Simulation summary

Within r2SCAN+rVV10 with HSE06 band edges, F-43m AgI(110) on F-43m SiGe(110) is found to have a barrier height for holes going from AgI to SiGe of -0.79 eV and a barrier height for electrons going from SiGe to AgI of 0.48 eV.
Within r2SCAN+rVV10 with HSE06 band edges, SnS2(0001)/AlN(0001)A is found to have a barrier height for holes going from SnS2 to AlN of 1.54 eV and a barrier height for electrons going from AlN to SnS2 of -1.82 eV.
Within r2SCAN+rVV10 with HSE06 band edges, LaScO3(100)/CdTe(110) is found to have a barrier height for holes going from LaScO3 to CdTe of -2.45 eV and a barrier height for electrons going from CdTe to LaScO3 of 2.10 eV.
Within r2SCAN+rVV10 with HSE06 band edges, B6P(0001)/Ca2Pt3O8(0001) is found to have a barrier height for holes going from B6P to Ca2Pt3O8 of -0.68 eV and a barrier height for electrons going from Ca2Pt3O8 to B6P of -0.44 eV.
KrF2(101)/Zr3GeO8(001) was studied in r2SCAN+rVV10 with HSE06 band edges, where its barrier height for holes going from KrF2 to Zr3GeO8 equals -1.07 eV and its barrier height for electrons going from Zr3GeO8 to KrF2 equals -2.14 eV.
rhombohedral Al2O3(0001)/cubic GeTe(111) was studied in r2SCAN+rVV10 with HSE06 band edges, where its barrier height for holes going from Al2O3 to GeTe equals -3.64 eV and its barrier height for electrons going from GeTe to Al2O3 equals 4.27 eV.
CaZn2P2(0001)/CaGeN2(110) was studied in r2SCAN+rVV10 with HSE06 band edges, where its barrier height for holes going from CaZn2P2 to CaGeN2 equals 1.22 eV and its barrier height for electrons going from CaGeN2 to CaZn2P2 equals -1.30 eV.
Within r2SCAN+rVV10 with HSE06 band edges, Pa-3 MgSe2(110) on F-43m GaN(110), fit 2 is found to have a barrier height for holes going from MgSe2 to GaN of 1.12 eV and a barrier height for electrons going from GaN to MgSe2 of 0.785 eV.
HfGeTe4(010)/Sb2S3(100) was studied in r2SCAN+rVV10 with HSE06 band edges, where its barrier height for holes going from HfGeTe4 to Sb2S3 equals 1.01 eV and its barrier height for electrons going from Sb2S3 to HfGeTe4 equals -0.120 eV.
P-43m Cu3VSe4(100) on Amm2 BaTiO3(100) was studied in r2SCAN+rVV10 with HSE06 band edges, where its barrier height for holes going from Cu3VSe4 to BaTiO3 equals 0.30 eV and its barrier height for electrons going from BaTiO3 to Cu3VSe4 equals -1.51 eV.
Within r2SCAN+rVV10 with HSE06 band edges, KF(100)/MgO(100) is found to have a barrier height for holes going from KF to MgO of -2.85 eV and a barrier height for electrons going from MgO to KF of -1.14 eV.
Cu2ZnGeS4(001)/Ca3BN3(110) was studied in r2SCAN+rVV10 with HSE06 band edges, where its barrier height for holes going from Cu2ZnGeS4 to Ca3BN3 equals -1.08 eV and its barrier height for electrons going from Ca3BN3 to Cu2ZnGeS4 equals -0.707 eV.
P4/nmm WO3(001) on Fm-3m CdO(100) was studied in r2SCAN+rVV10 with HSE06 band edges, where its barrier height for holes going from WO3 to CdO equals -1.20 eV and its barrier height for electrons going from CdO to WO3 equals -0.410 eV.
CdCN2(01-12)/InP(110) was studied in r2SCAN+rVV10 with HSE06 band edges, where its barrier height for holes going from CdCN2 to InP equals -0.736 eV and its barrier height for electrons going from InP to CdCN2 equals 1.48 eV.
ZnSiN2(010)/Si(110) was studied in r2SCAN+rVV10 with HSE06 band edges, where its barrier height for holes going from ZnSiN2 to Si equals -2.33 eV and its barrier height for electrons going from Si to ZnSiN2 equals 1.43 eV.
Within r2SCAN+rVV10 with HSE06 band edges, P-1 Nb2Se9(010) on P63cm GdInO3(11-20) (remark: 4f levels left out) is found to have a barrier height for holes going from Nb2Se9 to GdInO3 of 1.74 eV and a barrier height for electrons going from GdInO3 to Nb2Se9 of -0.314 eV.